{"formula": "Co6TaTi", "sg": "#187", "xc": "r²SCAN", "bulk modulus [GPa]": 254}
{"formula": "MoNb", "sg": "#221", "xc": "LDA", "bulk modulus [GPa]": 242}